Computed values

aluminum chromium telluride (AlCrTe4) in P2/m was studied in r²SCAN+rVV10, where its total spin moment equals 0.00 μB per formula unit.
Gd2Ge2O7 in P4_12_12 was studied in BEEF-vdW, where its total spin moment equals 0.00 μB per formula unit.
zirconium iodide (ZrI2) in P6_3/mmc was studied in HSE06+D3, where its total magnetization equals 0.00 μB per formula unit.
intermetallic MnAl6Sn2 in P-62m was studied in PBEsol, where its total magnetization equals 0.48 μB per formula unit.